FeZnGaGe in No. 102 | r2SCAN | unit cell volume 245.0 Å³ | number of atoms in the cell 16 | volume per atom 15.31 Å³
YMoO3 in No. 62 | HSE06 (remark: not the ground state) | unit cell volume 244.0 Å³ | number of formula units Z 4 | volume per atom 12.20 Å³